Computed values

Compound, Space group, Case, Method, Result
Rh2PdPt, R3m, (0001) surface, RPBE, RPBE ΔE_ads(*O) 1.57 eV; OH adsorption energy (RPBE) 0.97 eV; RPBE adsorption energy of O relative to that of OH 0.60 eV
PdCuZn2, P4/mmm, (111) slab, RPBE, RPBE ΔE_ads(*O) 0.65 eV; CO adsorption energy (RPBE) -0.54 eV; RPBE adsorption energy of O relative to that of CO 1.19 eV
Mo2ReSi6, I4/mmm, (001) surface, RPBE, RPBE ΔE_ads(*O) -0.62 eV